Calculated properties

Within PET-OMat-S (machine-learned potential), rhombohedral BaPdLiGa (R3m, No. 160) is found to have a bulk modulus of 36 GPa.

tetragonal La4Co3IrGe4 (I-42m, No. 121) was studied in HSE06 (remark: doubtful), where its volume equals 22.0 Å³/atom.